At the r²SCAN+U level, cubic Rb$_{2}$LiFeF$_{6}$ (rubidium lithium iron fluoride) (#225) shows an average net Bader charge per Rb atom of 0.90 e, an average net Bader charge per Li atom of 0.93 e, an average net Bader charge per Fe atom of 2.12 e and an average net Bader charge per F atom of -0.81 e.
At the r²SCAN level, Ca3Au9Sn2 (Immm) shows a real part of the dielectric function at 633 nm of -14 and an Im(ε) at 633 nm of 15.
At the HSE06 level, monoclinic As$_{3}$S$_{6}$Y (#11) shows a computed lowest direct bandgap of 1.34 eV and a bandgap calculated with spin–orbit coupling (SOC) of 1.34 eV.
At the GGA-PBEsol level, monoclinic LuO$_{7}$ScSi$_{2}$ (#5) shows a cell volume per atom of 11.9 A^3/atom.